Computed values

Crystal, Space group, Functional, Result
YbNi4Au, "F-43m, No. 216", r²SCAN, volume magnetization μ0M 0.32 T; spin polarization P at the Fermi energy -86 %
NbMoRhPt, "Pmmm, No. 47", r²SCAN, dip position in the reflection spectrum 690 nm; R at the reflectance dip 60 %